DFT results

B3P2Sb (space group Imm2) / PET-MAD-S 1.6 (machine-learned potential) / bulk modulus: 148 GPa